With r2SCAN+rVV10 with HSE06 band edges, we obtain for a strontium antisite on the magnesium site (SrMg) in SrMg2Bi2 (space group P-3m1, #164) (in the growth environment that most promotes this defect) a defect formation energy ΔHD,q (q = 0, EF = EV) of 0.89 eV.
With r2SCAN with HSE06 band edges, we obtain for substitutional silicon on the aluminum site (SiAl) in Ga2Al2As2O9 (space group Pbam, #55) (in the growth environment that most promotes this defect) (remark: further charges may be stable) a defect formation energy ΔHD,q (q = +1, EF = EV) of -1.18 eV.
With r2SCAN+rVV10 with HSE06 band edges, we obtain for a silver antisite on the tin site (AgSn) in Ag2SnTe2Se (space group Cmc21, #36) (in the growth environment that most promotes this defect) (remark: further charges may be stable) a defect formation energy ΔHD,q (q = 0, EF = EV) of 1.34 eV, a defect formation energy ΔHD,q (q = -1, EF = EV) of 1.52 eV, a defect formation energy ΔHD,q (q = -2, EF = EV) of 1.95 eV and a defect formation energy ΔHD,q (q = -3, EF = EV) of 3.24 eV.
With r2SCAN with HSE06 band edges, we obtain for a titanium antisite on the gallium site (TiGa) in Ga4TiO8 (space group C2/m, #12) (4i site at (0.24, 0, 0.64), under the growth conditions most favorable for the defect) (remark: further charges may be stable) a defect formation energy ΔHD,q (q = +1, EF = EV) of -3.32 eV.